Calculated properties

With N12, we obtain for MgTi2Cr in P4/mmm a density of states within about 0.2 eV of the Fermi energy of 1.014 states/eV per atom, a mean carrier speed at the Fermi energy of 1.993 10⁵ m/s, a G<sub>Hill</sub> of 14.94 GPa, an E<sub>VRH</sub> of 42.46 GPa, a C11 of 200.4 GPa and a C12 of 56.61 GPa.
Calculations on InTiSe<sub>2</sub> in R-3m, #166 with DFT (r2SCAN) yield an ω<sub>p</sub> of 4.14 eV, a √⟨v_F²⟩ of 5.32 ×10⁵ m/s, a product of resistivity and mean free path of 17.2 ×10⁻¹⁶ Ω m², a minimum plasma energy ħω_p of 2.13 eV, a ħω_p (max) of 4.84 eV and a best-axis ρλ of 13.2 ×10⁻¹⁶ Ω m².
With DFT (r2SCAN), we obtain for La<sub>4</sub>Sc<sub>4</sub>BO<sub>11</sub> in C2/m, #12 a crystal density of 5.46 g/cc and an energy of cohesion of 6.72 eV/atom.
With r2SCAN+rVV10, we obtain for SmPoCl in P4/nmm, #129 a m<sub>n</sub>* parallel to the (001) plane of 0.31 m_0 and an electron effective mass along c of 0.94 m_0.
With DFT (r2SCAN), we obtain for YbMoO<sub>4</sub>Cl in P-1, #2 an E<sub>hull</sub> of 0.0 meV/atom, an energy of cohesion of 5.46 eV/atom, a crystal density of 5.17 g/cc and a spin-orbit-corrected formation energy per atom of -2.573 eV/atom.
With r2SCAN+U and HSE06, we obtain for Zn2V3O8 in R-3m (remark: has imaginary modes) an electronic dielectric constant of 5.31, an optical index n of 2.31, an optical anisotropy Δn of 0.523, a normal-incidence reflectance below the band gap of 0.156, an electronic polarisability of 19.9 Å³ per formula unit and a frequency of the highest polar LO mode of 755 1/cm.
With r2SCAN+rVV10, we obtain for Cs<sub>2</sub>K<sub>2</sub>MgIn<sub>2</sub>As<sub>4</sub> in Pban, #50 a crystal density of 4.30 g/cc, a signed distance to the hull of all other phases (positive above) of 29 meV/atom and an energy of cohesion of 2.72 eV/atom.
With DFT (r2SCAN), we obtain for Ca<sub>2</sub>InRuO<sub>6</sub> in P2<sub>1</sub>/c, #14 a single-crystal elastic constant C44 of 85.7 GPa, a single-crystal elastic constant C55 of 66.8 GPa, a single-crystal elastic constant C66 of 81.0 GPa, a single-crystal elastic constant C15 of -2.0 GPa, a single-crystal elastic constant C25 of 6.6 GPa and a single-crystal elastic constant C35 of -7.7 GPa.
With DFT (r2SCAN), we obtain for DyWO<sub>4</sub>Cl in C2/m, #12 an electron effective mass along an axis tilted 3 degrees from [10−1] of 1.1 m_0, an effective electron mass in the b direction of 1.2 m_0 and an electron m* at 25° relative to the a–b plane normal of 2.0 m_0.
Calculations on MgZr5In3 in P63/mcm with DFT (r2SCAN) yield an imaginary part of the interband dielectric function at 3 eV of 17 and an imaginary part of the interband dielectric function at 5 eV of 9.4.
Calculations on tungstic oxide (WO<sub>3</sub>) in P-42<sub>1</sub>m, #113 (ε = -2.4% along [001], all other strain components zero) with DFT (r2SCAN) yield a nearest-neighbor distance averaged over all atoms of 1.800 Å, a minimum first-shell distance around W of 1.796 Å and a first-shell W bond distance (max.) of 2.020 Å.
Calculations on Mn2VF6 in P42/mnm with r2SCAN+U yield a root-mean-square displacement of manganese along the c axis at 298 K of 0.081 Å, a r.m.s. amplitude of thermal vibration of Mn transverse to the c-axis at T = 298 K of 0.096 Å, a root-mean-square displacement of vanadium along the c axis at 298 K of 0.076 Å, a r.m.s. amplitude of thermal vibration of V transverse to the c-axis at T = 298 K of 0.085 Å, a root-mean-square displacement of fluorine along the c axis at 298 K of 0.099 Å and a r.m.s. amplitude of thermal vibration of F transverse to the c-axis at T = 298 K of 0.125 Å.
With SevenNet-l3i5 (machine-learned potential), we obtain for ordered Cd<sub>0.25</sub>Zn<sub>0.75</sub>O in R3m, #160 ((11-20)-plane biaxial strain: -0.8%) a min. optical phonon freq. at Γ (imag. as negative) of 44.19 1/cm.
With r2SCAN+rVV10, we obtain for Er<sub>3</sub>Au<sub>3</sub>Sb<sub>4</sub> in I-43d, #220 a shear modulus of elasticity of 47 GPa and a tensile modulus of 120 GPa.
Calculations on a (103) slab of MoCo<sub>3</sub>Al<sub>2</sub> in P4/mmm, #123 (MoCo<sub>3</sub>Al<sub>2</sub>-terminated, with MoCo<sub>3</sub>Al<sub>2</sub> beneath) with DFT (r2SCAN) yield a tensile surface stress τ averaged over in-plane directions of 1.8 N/m.
With r2SCAN+U shifted to the HSE06 gap, we obtain for PdCrF6 in R-3 a theoretical absorption onset relative to the band gap of 0.04 eV, a direct-transition absorption onset at α = 10 × 10⁴ cm⁻¹ of 2.57 eV, a direct-transition absorption coefficient α(589 nm) of 0.00 per μm and a photovoltaic efficiency limit of a 0.5 μm film from direct optical transitions of 13.7 %.